First-principles data

Zr3AuIn2 (P4/mmm) by r²SCAN -> G 51.2 GPa, Young's modulus E 133 GPa, Poisson ratio 0.30, density 9.19 g cm⁻³, bulk modulus of elasticity 111 GPa, elastic anisotropy index Aᵁ 0.82
Sc$_{6}$Cu$_{5}$Al (Cmmm) by r²SCAN -> G 42.4 GPa, Young's modulus E 110 GPa, Poisson ratio 0.30, density 4.88 g cm⁻³, bulk modulus of elasticity 92.2 GPa, elastic anisotropy index Aᵁ 0.46
Zr$_{4}$PdAg (Cmmm) by r²SCAN -> G 46.2 GPa, Young's modulus E 123 GPa, Poisson ratio 0.33, density 7.76 g cm⁻³, bulk modulus of elasticity 119 GPa, elastic anisotropy index Aᵁ 0.98
Bi$_{2}$ScIrO$_{8}$ (Cmmm) by r²SCAN -> G 64.2 GPa, Young's modulus E 166 GPa, Poisson ratio 0.29, density 8.23 g cm⁻³, bulk modulus of elasticity 128 GPa, elastic anisotropy index Aᵁ 2.4
Ca3CuGa3Ge2 (P-62m) by r²SCAN -> G 45.4 GPa, Young's modulus E 109 GPa, Poisson ratio 0.21, density 4.93 g cm⁻³, bulk modulus of elasticity 61.8 GPa, elastic anisotropy index Aᵁ 0.26
Ca2Ru2B2C (C2/m) by r²SCAN -> G 46.9 GPa, Young's modulus E 119 GPa, Poisson ratio 0.27, density 4.77 g cm⁻³, bulk modulus of elasticity 85.7 GPa, elastic anisotropy index Aᵁ 0.86
ThMg$_{2}$Si$_{2}$ (P$\bar{3}$m1) by r²SCAN -> G 52 GPa, Young's modulus E 127 GPa
Y$_{3}$HfFe$_{8}$ (R3m) by r²SCAN -> G 49.3 GPa, Young's modulus E 129 GPa, Poisson ratio 0.31, density 7.71 g cm⁻³, bulk modulus of elasticity 113 GPa, elastic anisotropy index Aᵁ 0.21
Pr$_{3}$Mn$_{2}$Sb$_{3}$O$_{14}$ (R$\bar{3}$m) by r²SCAN+U -> G 87.8 GPa, Young's modulus E 224 GPa, Poisson ratio 0.28, density 6.41 g cm⁻³, bulk modulus of elasticity 167 GPa, elastic anisotropy index Aᵁ 0.04
Ti$_{3}$N$_{2}$S (P6$_{3}$/mmc) by r²SCAN -> G 158 GPa, Young's modulus E 383 GPa, Poisson ratio 0.22, density 5.08 g cm⁻³, bulk modulus of elasticity 225 GPa, elastic anisotropy index Aᵁ 0.10
Zr$_{3}$Ru$_{2}$IrGa$_{3}$ (P$\bar{6}$2m) by r²SCAN -> G 56.5 GPa, Young's modulus E 153 GPa, Poisson ratio 0.35, density 9.55 g cm⁻³, bulk modulus of elasticity 168 GPa, elastic anisotropy index Aᵁ 0.68
RbBe$_{2}$F$_{5}$ (C2) by r²SCAN -> G 15.1 GPa, Young's modulus E 36.3 GPa, Poisson ratio 0.20, density 2.93 g cm⁻³, bulk modulus of elasticity 18.3 GPa, elastic anisotropy index Aᵁ 2.0
CrN2 (P-6m2) by r²SCAN -> G 253 GPa, Young's modulus E 610 GPa
Hf2NbCo2 (Immm) by r²SCAN -> G 49.0 GPa, Young's modulus E 134 GPa, Poisson ratio 0.37, density 11.5 g cm⁻³, bulk modulus of elasticity 170 GPa, elastic anisotropy index Aᵁ 0.31
PtAg$_{5}$Au$_{4}$ (P4/mmm) by r²SCAN -> G 31.8 GPa, Young's modulus E 88.5 GPa, Poisson ratio 0.39, density 14.8 g cm⁻³, bulk modulus of elasticity 136 GPa, elastic anisotropy index Aᵁ 1.0
SrMg$_{2}$F$_{6}$ (P$\bar{3}$1m) by r²SCAN -> G 34 GPa, Young's modulus E 87 GPa
lithium hexafluorosilicate (P321) by r²SCAN -> G 31.1 GPa, Young's modulus E 78.1 GPa, Poisson ratio 0.26, density 2.99 g cm⁻³, bulk modulus of elasticity 52.6 GPa, elastic anisotropy index Aᵁ 0.17 [observed: density = 2.8 g/cm³ (hexagonal)]
Y$_{6}$P$_{3}$TeSe$_{2}$ (C2/m) by r²SCAN -> G 53.9 GPa, Young's modulus E 133 GPa, Poisson ratio 0.23, density 5.19 g cm⁻³, bulk modulus of elasticity 81.7 GPa, elastic anisotropy index Aᵁ 0.66
ordered Ga$_{0.5}$Al$_{0.5}$P (Cm) by r²SCAN -> G 46 GPa, Young's modulus E 114 GPa
SnSO4 (Pnma) by r²SCAN -> G 8 GPa, Young's modulus E 20 GPa
MgMo$_{2}$O$_{5}$ (Cmcm) by r²SCAN+U -> G 60 GPa, Young's modulus E 160 GPa
ordered CuAlTe$_{0.5}$Se$_{1.5}$ (C2) by r²SCAN -> G 30.2 GPa, Young's modulus E 78.8 GPa, Poisson ratio 0.30, density 4.93 g cm⁻³, bulk modulus of elasticity 66.8 GPa, elastic anisotropy index Aᵁ 0.75
L21 Co$_{2}$ZrAl by r²SCAN -> G 99 GPa, Young's modulus E 244 GPa
LaIr$_{6}$Sn$_{4}$ (P$\bar{6}$m2) by r²SCAN -> G 59.7 GPa, Young's modulus E 162 GPa, Poisson ratio 0.36, density 14.3 g cm⁻³, bulk modulus of elasticity 188 GPa, elastic anisotropy index Aᵁ 0.03
NaW$_{3}$C$_{2}$N$_{2}$ (P6$_{3}$/mmc) by r²SCAN -> G 163 GPa, Young's modulus E 401 GPa
Ca$_{3}$Tl$_{5}$ (Cmcm) by r²SCAN+rVV10 -> G 15 GPa, Young's modulus E 40 GPa
Cd$_{2}$Sn$_{3}$O$_{8}$ (C2/m) by r²SCAN -> G 36 GPa, Young's modulus E 99 GPa
Y5Sc3S8 (R-3m) by r²SCAN -> G 50.2 GPa, Young's modulus E 129 GPa, Poisson ratio 0.29, density 4.37 g cm⁻³, bulk modulus of elasticity 101 GPa, elastic anisotropy index Aᵁ 2.3
K$_{3}$LiP$_{2}$O$_{7}$ (C222$_{1}$) by r²SCAN -> G 25.2 GPa, Young's modulus E 63.4 GPa, Poisson ratio 0.26, density 2.64 g cm⁻³, bulk modulus of elasticity 43.8 GPa, elastic anisotropy index Aᵁ 0.11
Mo$_{4}$GaGeC$_{2}$ (P$\bar{6}$m2) by r²SCAN -> G 98.0 GPa, Young's modulus E 255 GPa, Poisson ratio 0.30, density 8.60 g cm⁻³, bulk modulus of elasticity 214 GPa, elastic anisotropy index Aᵁ 0.35
AuInBi (R$\bar{3}$m) by r²SCAN+rVV10 -> G 13 GPa, Young's modulus E 35 GPa
Fe$_{2}$Pd$_{4}$Au$_{3}$ (C2/m) by r²SCAN -> G 38.9 GPa, Young's modulus E 108 GPa, Poisson ratio 0.39, density 13.6 g cm⁻³, bulk modulus of elasticity 168 GPa, elastic anisotropy index Aᵁ 1.7